According to DFT-r2SCAN, Mn₂Fe₅Al (I4/mmm) has a bulk modulus of 143 GPa.
According to DFT-PBEsol, InGa4AlSb6 (P3m1) has an elastic constant C44 of 21.92 GPa, a Poisson's ratio (Hill average) of 0.268, a Vickers hardness (empirical estimate) of 4.033 GPa, a longitudinal speed of sound in a polycrystal of 3.960 km/s, a transverse speed of sound in a polycrystal of 2.230 km/s and an elastic Debye temperature of 238.6 K.
According to DFT-r2SCAN, RhGeS (P2₁) has an electron mass (at 14° from c) of 0.84 m_e, an electron mass (at 14° from the normal to the bc plane) of 3.0 m_e and an electron mass (along b) of 4.3 m_e.
At the PBEsol+U level, CaMo₂O₄ (Fd3̄m) (remark: without LO-TO splitting) shows a top optical phonon of 571 cm⁻¹.
At the DFT-r2SCAN level, Ba3Ag3In2 (Cmcm) shows a states at the Fermi level of 0.71 per eV per atom.
According to DFT-r2SCAN, protoenstatite (MgSiO₃) has a density of 3.10 g/cm³, an energy above competing phases of 6 meV/atom and a cohesive energy of 6.04 eV/atom. In experiments on MgSiO3 (Pbcn), the density is 3.101 g/cm³ (protoenstatite, X-ray density).
At the DFT-PBEsol level, FeCo3Pd2 (P-3m1) shows a density of states within about 0.2 eV of the Fermi level of 1.103 states/eV per atom, a spin polarisation near the Fermi level of -70.10 %, a shear modulus (Hill average) of 67.54 GPa, a Young's modulus (Hill average) of 183.1 GPa, an elastic constant C11 of 325.2 GPa and an elastic constant C12 of 130.7 GPa.
At the DFT-r2SCAN level, Er₂Rh₃Si (R3̄m) (remark: without LO-TO splitting) shows a top optical phonon of 353 cm⁻¹.